Calculated properties

[DFT (r2SCAN)] tetragonal strontium tin oxide [I4/mcm], -3.6% uniaxial strain parallel to [110]: electron band mass = 0.31 m_e
[r2SCAN+rVV10 with HSE06 band edges] 1L-PtTeSe/1L-WSeS: Ec(top layer) - Ec(bottom layer) = -0.507 eV
[r2SCAN+rVV10] orthorhombic Ba₃LaS₄ [Cmmm]: average Bader charge of Ba = 1.37 e, average Bader charge of La = 1.81 e, average Bader charge of S = -1.48 e
[r2SCAN with spin–orbit coupling] triclinic Ca₂CrN₃ [P1̄], electrons in the conduction band (remark: The undoped crystal's own electrons and holes change the coefficient by 10 μV/K or more up to 10¹⁹ per cm³ at 900 K, and the second set's often at heavier doping and lower temperature too. Those values hang on the gap, and on giving electrons and holes the same relaxation time. r2SCAN usually makes a gap too narrow. HSE06 gives these bands a gap of 2.04 eV): maximum PF/τ at 300 K = 12 ×10¹⁰ W/(m K² s), maximum PF/τ at 600 K = 25 ×10¹⁰ W/(m K² s), maximum PF/τ at 900 K = 31 ×10¹⁰ W/(m K² s)
[DFT (r2SCAN)] Zr4In2CP [P-3m1]: 400–700 nm absorption cross section per volume of a sphere in water in the small-particle limit = 15 μm²/μm³, 700–1350 nm absorption cross section per volume of a sphere in water in the small-particle limit = 4.9 μm²/μm³
[SevenNet-l3i5+D3(BJ) (machine-learned potential)] trigonal HfP₂O₆F₂ [P3̄m1], isolated sheet, 1L: cleavage energy = 0.30 J/m^2
[r2SCAN+rVV10] monoclinic TaPtTe₃ [C2/m]: atomic volume = 27.2 Å³/atom
[hybrid DFT (HSE06)] monoclinic CdSnS₂ [C2/m]: calculated E_gap = 0.36 eV